First-principles data

## tetragonal CaNi2As2 [I4/mmm]
GGA-PBE results
conventional cell volume: 168.5 Å³
number of formula units Z: 2

## cubic CaPd3O4 [Pm-3n]
r²SCAN results
conventional cell volume: 191.4 Å³
number of formula units Z: 2
volume per atom: 11.96 Å³

## Ge [I4/mmm]
PET-OMat-S+D3(BJ) (machine-learned potential) results
conventional cell volume (8 atoms): 196.4 Å³
volume per atom: 24.55 Å³

## monoclinic Cu2NiSiO5 [C2/m]
r2SCAN+U results
conventional cell volume (36 atoms): 405.0 Å³

## orthorhombic W2NiPt [Pmmm]
MACE-MPA-0 (machine-learned potential) results
conventional cell volume (Z = 1): 58.09 Å³
volume per atom: 14.52 Å³

## auricupride (Cu3Au)
GGA-PBEsol results
conventional cell volume: 51.89 Å³
number of atoms in the cell: 4
volume per atom: 12.97 Å³

## GeGaF5 [C2/c]
r²SCAN results
conventional cell volume (28 atoms): 371.6 Å³

## tetragonal Au2ICl [I4_1md]
rev-vdW-DF2 results
conventional cell volume: 472.3 Å³
number of formula units Z: 4
volume per atom: 29.52 Å³